Calculated properties

[DFT (PBE)] monoclinic ZrO2 (P21/c, monoclinic): volume of the unit cell = 144.2 Å³, number of formula units Z = 4
[HSE06+D3] Tl2HgGeS4 (I-42m, tetragonal): unit cell volume = 381.0 Å³, number of atoms in the cell = 16
[r2SCAN meta-GGA] NiAlSi2P4 (I-42m, tetragonal): unit cell volume (16 atoms) = 287.0 Å³
[DFT (PBEsol)] Mn4Rh4BiSb3 (P-43m, cubic): cell volume = 221.0 Å³, number of atoms in the cell = 12
[r2SCAN meta-GGA] PbCdSeTe (R3m, rhombohedral): unit cell volume (hexagonal axes) = 344.1 Å³, number of formula units Z = 3, volume per atom = 28.67 Å³
[rSCAN] rock-salt YS (Fm-3m, cubic): unit cell volume (Z = 4) = 168.1 Å³
[r2SCAN+rVV10] Ba3Ta2S8 (P2/m, monoclinic): conventional cell volume = 978.1 Å³, number of formula units Z = 3
[DFT (PBEsol)] ThMoB4 (Cmmm, orthorhombic): cell volume (24 atoms) = 266.8 Å³
[DFT (PBEsol)] KBiHf2O6 (I-42m, tetragonal): volume of the unit cell = 267.7 Å³, number of atoms in the cell = 20
[PET-OMat-S (machine-learned potential)] Hf3NbN (Pm-3m, cubic): cell volume = 88.23 Å³, number of atoms in the cell = 5
[r2SCAN meta-GGA] Mg2Pd3As (R-3m, rhombohedral): volume of the conventional unit cell (hexagonal axes, Z = 3) = 299.7 Å³, volume per atom = 16.65 Å³
[r2SCAN+D4] IrAsS (R3m, rhombohedral): cell volume (hexagonal axes, 9 atoms) = 164.9 Å³
[PET-OMat-S+D3(BJ) (machine-learned potential)] Ga3B2NP4 (R3m, rhombohedral): conventional cell volume (hexagonal axes) = 444.1 Å³, number of formula units Z = 3
[DFT (PBEsol)] RhNiGe (F-43m, cubic): unit cell volume (Z = 4) = 170.0 Å³, volume per atom = 14.16 Å³
[r2SCAN meta-GGA] CsTaTe2 (P21/m, monoclinic): volume of the conventional unit cell (Z = 2) = 255.1 Å³
[r2SCAN meta-GGA] Rb3LiCu2F9 (P-3m1): cell volume (Z = 1) = 200.9 Å³, volume per atom = 13.39 Å³
[DFT (PBEsol)] LaScNiP2 (P63mc, hexagonal): unit cell volume (Z = 2) = 184.0 Å³, volume per atom = 18.40 Å³
[DFT (PBEsol)] Li2ClI (R-3m): cell volume V (hexagonal axes) = 259.8 Å³, number of formula units Z = 3, volume per atom = 21.65 Å³
[MEAM (force field)] Cu (Fm-3m): volume of the unit cell (4 atoms) = 47.18 Å³
[r2SCAN+rVV10] CuPS2 (C2/c): conventional cell volume (Z = 8) = 598.1 Å³, volume per atom = 18.69 Å³
[HSE06 hybrid DFT] Zr6SnSi (Pm-3, cubic): unit cell volume = 168.9 Å³, number of formula units Z = 1, volume per atom = 21.11 Å³
[PBE+D3(BJ)] SnZnO2 (P4mm, tetragonal): unit-cell volume = 67.07 Å³, number of atoms in the cell = 4, volume per atom = 16.77 Å³
[DFT (PBEsol)] In4AlP3Sb2 (R3m, rhombohedral): cell volume V (hexagonal axes) = 834.7 Å³, number of formula units Z = 3
[DFT (PBEsol)] RbScZnBrCl5 (P1, triclinic): cell volume = 264.7 Å³, number of formula units Z = 1
[DFT (PBEsol)] La4AgO7 (C2/m): unit cell volume = 367.9 Å³, number of atoms in the cell = 24
[PET-MAD-S 1.6 (machine-learned potential)] Mg3Hf2 (R-3m, rhombohedral): volume of the conventional unit cell (hexagonal axes, 15 atoms) = 339.4 Å³
[r2SCAN+U] CaCr(PO4)2 (C2/m, monoclinic): cell volume (24 atoms) = 280.6 Å³, volume per atom = 11.69 Å³
[DFT (PBE)] K3Mn2Tl (Cmce, orthorhombic): conventional cell volume (48 atoms) = 1911 Å³
[DFT (PBEsol)] HfRhSn (P-62m): cell volume = 166.2 Å³, number of atoms in the cell = 9
[r2SCAN meta-GGA] CuAgNiSn2 (P3m1, trigonal): cell volume (Z = 1) = 88.10 Å³
[DFT (PBE)] filled skutterudite CaOs4Sb12: cell volume = 839.7 Å³, number of atoms in the cell = 34
[r2SCAN meta-GGA] Pd6PtAg5 (Immm, orthorhombic): volume of the conventional unit cell = 379.9 Å³, number of atoms in the cell = 24